{"compound": "MgMoO₄ (110) [C2/m] covered by Co₂Si (101) [Pnma]", "method": "r2SCAN+rVV10 with HSE06 band edges", "remark": "this method failed a lab check: a barrier's change between two metals on one substrate", "electron injection barrier [eV]": 1.37, "hole injection barrier [eV]": 3.75}